First-principles data

## C13H22O (space group P21)
r²SCAN+rVV10 results
electron effective mass m*: 11.00 m_0

## HfZn2Al5 (space group No. 12)
r2SCAN results
imaginary part of the interband dielectric function at 0.5 eV: 51
imaginary part of the interband dielectric function at 0.75 eV: 50
imaginary part of the interband dielectric function at 1 eV: 56
imaginary part of the interband dielectric function at 1.25 eV: 51
imaginary part of the interband dielectric function at 1.5 eV: 39
imaginary part of the interband dielectric function at 2 eV: 38

## Tl3NbSe4 (space group No. 217)
r²SCAN+rVV10 results
incompressibility: 26 GPa

## Cd0.636Zn0.364S (space group No. 216), randomly mixed alloy
r2SCAN results
ΔE_mix: 14.5 meV/atom
interaction parameter Ω: 0.126 eV per shared site
mass density: 4.58 g/cc
excess volume over the linear Vegard interpolation between end members: -0.3 %

## TiPd3Al (space group No. 63), (010) surface plane, terminated by 2 Pd over TiAl
r2SCAN results
mean tensile surface stress (τ11 + τ22)/2: 3.9 N/m

## Li4ZrS4 (space group No. 121)
WC results
hole effective mass (harmonic mean over directions): 1.484 m_0
arithmetic mean of the Voigt and Reuss shear moduli: 11.88 GPa
VRH-averaged elastic modulus E: 30.60 GPa
single-crystal elastic constant C11: 58.06 GPa
single-crystal elastic constant C12: 12.86 GPa

## BaMg6Zn6 (space group Immm)
r2SCAN results
single-crystal elastic constant C44: 35.3 GPa
single-crystal elastic constant C55: 35.1 GPa
single-crystal elastic constant C66: 29.6 GPa

## TlPb2NpCl8 (space group P2/m)
r²SCAN+U results
Np magnetic moment: 3.70 μ_B

## VFe3 (space group No. 225)
r2SCAN results
minimum Fe–Fe interatomic distance: 2.50 angstrom
V–Fe nearest-neighbor distance: 2.50 angstrom

## Ca2Ni3PdP4 (space group No. 115)
r2SCAN results
Fermi-level DOS projected onto Ca 3d orbitals (per eV per Ca atom): 0.22
Fermi-level DOS projected onto Ni 3d orbitals (per eV per Ni atom): 0.70
Fermi-level DOS projected onto Pd 4d orbitals (per eV per Pd atom): 0.45
Fermi-level DOS projected onto P 3p orbitals (per eV per P atom): 0.39

## Y3IrPt2In3 (space group No. 189)
r2SCAN results
free-carrier plasma energy without interband screening: 3.88 eV
lowest principal unscreened plasma frequency: 3.56 eV
energy of the lowest plasmon mode: 12.98 eV
αs (opaque sample): 45 %
visible light transmittance of a 10 nm film: 32 %
hyperbolic window width: 0.00 eV

## P21/c Ba2TiO4(001) on Cmce FeSi2(110)
r²SCAN+rVV10 with HSE06 band edges results
VBO (Ba2TiO4 relative to FeSi2): -3.17 eV
CBO (Ba2TiO4 relative to FeSi2): 0.97 eV

## TiCo6Sn6 (space group No. 191)
r2SCAN results
occupation n_3d per Ti atom: 3.0
barycentre of the filled part of the Ti 3d band referenced to the Fermi energy: -1.67 eV
occupation n_3d per Co atom: 7.9
barycentre of the filled part of the Co 3d band referenced to the Fermi energy: -2.22 eV
occupation n_5s per Sn atom: 1.4
barycentre of the filled part of the Sn 5s band referenced to the Fermi energy: -8.20 eV

## ZrAgGe2 (space group No. 129)
BEEF-vdW results
heat of formation: -0.33 eV per atom

## KAu5 (space group No. 191)
r2SCAN results
remark: metallic, and in good metals electrons carry most of the heat
electronic contribution to the thermal conductivity at 300 K (Wiedemann–Franz law): 66 W/(m K)
Pugh's ductility index (B/G): 3.08
speed of longitudinal sound waves: 3.15 km s⁻¹
vt: 1.50 km s⁻¹
average sound speed v_avg: 1.69 km s⁻¹
θ_Debye: 181 K
minimum lattice thermal conductivity: 0.44 W/(m K)

## YbIn3 (space group No. 221)
rVV10 results
longitudinal velocity of sound: 3.00 km s⁻¹
transverse speed of sound: 1.73 km s⁻¹
θ_Debye: 193 K